Computed values

## rhombohedral Sr6CaSn(BO3)6 (R-3)
DFT-r2SCAN results
band gap E_g neglecting spin-orbit coupling (r2SCAN): 4.75 eV

## Sr2InTaO6 (C2/m), In on Sr's site, in the growth that favours it most
r2SCAN with HSE06 band edges results
energy of formation for net charge +1 with the electron chemical potential at the VBM: -1.88 eV
energy of formation for net charge 0 with the electron chemical potential at the VBM: 1.84 eV
energy of formation for net charge -1 with the electron chemical potential at the VBM: 4.85 eV
energy of formation for net charge -2 with the electron chemical potential at the VBM: 10.35 eV
energy of formation for net charge -3 with the electron chemical potential at the VBM: 15.17 eV

## cubic SnS2 (Fd-3m)
DFT-r2SCAN results
specific heat capacity at 300 K: 0.375 J/g·K

## orthorhombic ScB3 (Pmma)
DFT-r2SCAN results
relative mass increase Δm/m_0 for the first Mg uptake step: 6.3 %

## Mg3Rh2Au (P4/mmm)
DFT-r2SCAN results
shear modulus: 57.9 GPa
Young's modulus of elasticity: 149 GPa
Poisson ratio (ν): 0.29
volumetric mass density: 8.48 g/cm³
bulk modulus: 116 GPa
universal elastic anisotropy (A_U): 0.42

## LiMgIn3As4 (P-4m2)
DFT-HSE06 results
calculated band-gap energy: 0.78 eV

## tetragonal Ni15AlSi4 (P4/mmm)
DFT-r2SCAN results
formation energy from the elements: -0.43 eV/atom

## monoclinic Cu2SiSe3 (Cc), copper antisite on the silicon site (Cu(Si)), in the growth that favours it most
r2SCAN with HSE06 band edges results
remark: further charges may be stable
energy of formation for net charge 0 with the electron chemical potential at the VBM: 1.30 eV
energy of formation for net charge -1 with the electron chemical potential at the VBM: 1.54 eV
energy of formation for net charge -3 with the electron chemical potential at the VBM: 3.70 eV

## tetragonal MgTe (I4/m)
r2SCAN+rVV10 results
band-gap shift per unit pressure: 120 meV/GPa
calculated dE_g/d ln V: -3.15 eV
calculated hydrostatic deformation potential of the lowest direct gap (dE/d ln V): -3.15 eV
bulk modulus: 26.1 GPa

## BaSiF6 (R-3m), interstitial F, in the growth that favours it most
r2SCAN with HSE06 band edges results
energy of formation for net charge +1 with the electron chemical potential at the VBM: 1.32 eV
energy of formation for net charge 0 with the electron chemical potential at the VBM: 2.45 eV
energy of formation for net charge -1 with the electron chemical potential at the VBM: 5.99 eV

## Ba2MnScS5 (Cmc21)
r2SCAN+rVV10 results
nearest-neighbour Mn–S distance: 2.21 Å
nearest-neighbour Sc–S distance: 2.43 Å
nearest-neighbour Ba–S distance: 3.09 Å

## trigonal KNaTeO3·3H2O (P31c), positive charge carriers (holes)
r2SCAN + spin-orbit coupling results
(S²σ/τ)_max at T = 300 K: 15 ×10¹⁰ W/(m K² s)
(S²σ/τ)_max at T = 600 K: 20 ×10¹⁰ W/(m K² s)
(S²σ/τ)_max at T = 900 K: 22 ×10¹⁰ W/(m K² s)

## hexagonal YNi4Ga6 (P-6m2)
DFT-r2SCAN results
interband imaginary permittivity ε″ at 3 eV: 13
interband imaginary permittivity ε″ at 5 eV: 9.7

## SrCaAg (P21/c)
DFT-r2SCAN results
polarised reflectance contrast ΔR at 633 nm: 6 points
avg. imaginary dielectric constant from band-to-band transitions (800–2500 nm): 31.5
average C_abs/V of a small sphere in water (λ = 700–1350 nm): 5.1 μm² per μm³
average C_abs/V of a small sphere in water (λ = 400–700 nm): 64.7 μm² per μm³

## tetragonal Ba4InP4 (P42/nmc)
r2SCAN+rVV10 results
nearest-neighbour In–P distance: 2.58 Å
nearest-neighbour Ba–P distance: 3.27 Å

## tetragonal Sr4HgF10 (I4/m)
DFT-r2SCAN results
conduction-band effective mass: 1.10 m₀

## hexagonal K5AuAs2 (P63/mmc), conduction electrons
HSE06 + spin-orbit coupling results
600 K Seebeck coefficient when doped to 1e+18 carriers per cubic centimeter: -418 μV/K
600 K Seebeck coefficient when doped to 1e+19 carriers per cubic centimeter: -227 μV/K
600 K Seebeck coefficient when doped to 1e+20 carriers per cubic centimeter: -85 μV/K

## orthorhombic Y2SiO4Se (Pbcm), conduction electrons
r2SCAN + spin-orbit coupling results
900 K Seebeck coefficient when doped to 1e+18 carriers per cubic centimeter: -758 μV/K
900 K Seebeck coefficient when doped to 1e+19 carriers per cubic centimeter: -560 μV/K
900 K Seebeck coefficient when doped to 1e+20 carriers per cubic centimeter: -362 μV/K
900 K Seebeck coefficient when doped to 1e+21 carriers per cubic centimeter: -174 μV/K

## wolframite-type ScTaO4, neutral vacant tantalum site (Va(Ta)), Ta-rich
DFT-r2SCAN results
formation enthalpy: 15.95 eV

## monoclinic Li7Ni5O12 (C2)
r2SCAN+U results
E above hull: 7 meV/atom
volumetric mass density: 4.54 g/cm³

## orthorhombic C5H3Br2N (Fmm2)
DD-PBE0 results
calculated band-gap energy: 5.87 eV

## orthorhombic Mo4CoPt2Ni (Amm2)
DFT-r2SCAN results
volumetric mass density: 13.11 g/cm³
average distance from each atom to its closest neighbor: 2.667 Å
length of lattice vector a: 4.406 Å
b-axis lattice constant: 5.425 Å
c-axis length: 9.448 Å
⟨d_NN⟩ (Co site, 12-fold coordination): 2.704 Å

## triclinic KSbIF3 (P-1)
DFT-r2SCAN results
formation energy from the elements: -2.27 eV/atom

## Mg4W3Mo3O16 (P3m1)
DFT-r2SCAN results
volume per atom: 11.0 A^3/atom

## tetragonal Ag4HfF10 (I4/m)
DFT-HSE06 results
calculated minimum direct band gap: 0.51 eV

## trigonal LiBaScBr6 (P-31c)
r2SCAN+rVV10 results
η_Q(Sc): 0.00
magnitude of e²qQ/h at the Sc site: 1.12 MHz
highest Sc NQR frequency: 0.240 MHz
principal EFG component V_zz at the Br site: 11.6 ×10²¹ V/m²
η_Q(Br): 0.52
magnitude of e²qQ/h at the Br site: 86.3 MHz

## AgCu2GeS4 (I-42m)
DFT-r2SCAN results
nearest-neighbour Ge–S distance: 2.24 Å
nearest-neighbour Cu–S distance: 2.29 Å
nearest-neighbour Ag–S distance: 2.50 Å

## CaRh2Ga2 (P4/nmm)
DFT-r2SCAN results
maximum ρλ over the transport axes: 34.1 ×10⁻¹⁶ Ω m²

## monoclinic Hf3Ti2NbN6 (C2/m)
DFT-r2SCAN results
magnetic moment: 0.00 μ_B/atom

## WB2 (0001) on a CuPN2 (100) substrate
r2SCAN+rVV10 results
shortest interfacial contact distance: 2.06 Å
interfacial dipole: 0.11 eV

## hexagonal GaVO3 (P63/mmc)
r2SCAN+U results
remark: the magnetic order is undecided
site magnetic moment (max.): 1.62 μ_B
μ_0M_s: 0.45 T
energy by which FM order is favored over the best competing order: 0.0 meV per magnetic atom

## monoclinic CaNiCu (Cm)
DFT-r2SCAN results
avg. Bader vol. (Ca): 14.2 Å^3
avg. Bader vol. (Ni): 18.4 Å^3
avg. Bader vol. (Cu): 18.4 Å^3